Computed values

Crystal	Space group	Theory	Specific isochoric heat capacity cv at T = 298 K [J/g·K]
Ca4YO10B3	Cm	r2SCAN	0.697
Zn2TeSe	P3m1	r2SCAN+rVV10	0.283